Calculated properties

r²SCAN gives SrCuSi (space group #14) a net magnetic moment of 0.00 μB/formula unit.
B3LYP gives B2 HfRu a total magnetic moment per formula unit of 0.00 μB.